Compound, Symmetry, Method, Result
Ga₃ScO₆, No. 8, GFN1-xTB (tight binding), cell volume 206.7 Å³; number of formula units Z 2; volume per atom 10.33 Å³
Ag₂Y₃La, No. 123, SOGGA, unit-cell volume (6 atoms) 156.1 Å³
PuLa₃O₇, No. 63, r²SCAN+U, volume of the conventional unit cell 710.2 Å³; number of atoms in the cell 44
baddeleyite-type TiO2, P21/c, DFT-PBEsol, volume of the unit cell 114.7 Å³; number of formula units Z 4
AgSn, P4/mmm, DFT-PBEsol, volume of the unit cell 41.66 Å³; number of formula units Z 1
Al₄Be₁₅O₂₁, No. 8, PBE0, unit-cell volume (Z = 2) 588.8 Å³
Ga₃AlS₆, No. 8, DFT-PBEsol, unit cell volume 482.4 Å³; number of formula units Z 2; volume per atom 24.12 Å³
BiInSr₄, No. 59, DFT-r2SCAN, unit cell volume 451.3 Å³; number of formula units Z 2